formula & symmetry & system & theory & remark & average outward breathing displacement of the defect's nearest neighbours [angstrom] & maximum displacement of a host atom from its unrelaxed position [angstrom] \\
\hline
Fr2AsOF5 & I4mm, No. 107 & neutral vacant F site (site 1 of 2), 36 atoms/cell & DFT (r2SCAN) & - & 0.014 & 0.114 \\
Zr2MnIn2S6 & C2/m, No. 12 & neutral vacant Zr site, 33 atoms/cell & DFT (r2SCAN) & not the ground state & 0.227 & 0.712 \\
Zn3PtSr2Ge4 & P-4m2, No. 115 & neutral Ge on the Zn site (5-fold site), 30 atoms/cell & DFT (r2SCAN) & - & 0.061 & 0.176 \\
ReMo3S7Te & Pm, No. 6 & neutral vacant S site (site 1 of 7), 24 atoms/cell & rVV10 & - & -0.022 & 0.134 \\
MoTa3 & P4/nmm, No. 129 & neutral vacant Mo site, 32 atoms/cell & DFT (r2SCAN) & - & -0.011 & 0.029 \\
ZnAuRh2Ba4 & P-6m2, No. 187 & neutral vacant Zn site, 32 atoms/cell & DFT (r2SCAN) & - & 0.250 & 0.250 \\
Cu2BaSb2Se6 & P-1, No. 2 & neutral vacant Se site (next to 1 Cu and 2 Sb), 33 atoms/cell & DFT (r2SCAN) & - & -0.358 & 1.288 \\
Al3Cu3Pt4 & P1, No. 1 & neutral vacant Cu site (next to 2 Al, 4 Cu and 5 Pt), 30 atoms/cell & DFT (r2SCAN) & - & -0.001 & 0.072 \\
Ga3In5Se4S4 & P3m1, No. 156 & neutral vacant Ga site (site 2 of 3), 48 atoms/cell & rVV10 & - & -0.150 & 0.469 \\
U2Cs2O7 & C2/m, No. 12 & neutral vacant O site (4-fold site), 33 atoms/cell & DFT-PBEsol & - & 0.202 & 0.394 \\
PH4Br & P4/nmm, No. 129 & neutral vacant Br site, 48 atoms/cell & r²SCAN+D3(BJ) & - & -0.105 & 0.107 \\
NaIO3 & Pnma, No. 62 & neutral vacant O site (site 2 of 2), 40 atoms/cell & hybrid DFT (HSE06) & - & -0.110 & 0.284 \\